Simulation summary

[r2SCAN] substitutional Ga at the SiO2/Si(110) interface, Si site, abrupt interface model, sheet concentration of 0.8×10¹⁴ atoms/cm² (remark: an idealized interface; this method failed its lab check): E_seg (from bulk Si) = -0.08 eV
[r2SCAN] substitutional S on the Si site at the Er3Si5(0001)/Si(111) interface, sheet concentration of 0.65×10¹⁴ atoms/cm² (remark: an idealized interface; this method failed its lab check): E_seg (from bulk Si) = -2.01 eV, segregation energy from bulk Er3Si5 = 1.18 eV, ΔSBH for electrons (doped − undoped) = -0.01 eV
[r2SCAN] Pd(001)/GaN(0001) interface with Mg on the Ga site, sheet concentration of 1.42×10¹⁴ atoms/cm² (remark: the reference site may not be converged; a lone dopant may differ; an idealized interface; this method failed its lab check on Si and Ge): segregation energy from bulk GaN = -0.89 eV
[r2SCAN] Nb substituting for Ti at the interface between C49-TiSi2(010) and Si0.5Ge0.5(001), sheet concentration of 0.81×10¹⁴ atoms/cm² (remark: an idealized interface; this method failed its lab check): dopant segregation energy, C49-TiSi2 bulk to interface = -0.33 eV, ΔSBH for electrons (doped − undoped) = 0.01 eV